DFT results

[HSE12] K2TiBr4I2 (C2/m), (001) surface, 6.2 Å film: calculated bandgap energy = 2.75 eV